Simulation summary

1. Sr2LaMn3O7 [Pmmm]: PBE+U unit cell volume (Z = 1) 188.5 Å³
2. Rh3Te4 (rhodium telluride) [C2/m]: r2SCAN conventional cell volume 310.9 Å³, number of formula units Z 2
3. NaCu3TiSe4 [P-43m]: HSE06 unit cell volume (9 atoms) 206.2 Å³
4. Ag2Mg7SnTe10 (silver magnesium tin telluride) [P2]: r2SCAN+rVV10 unit-cell volume (Z = 1) 667.8 Å³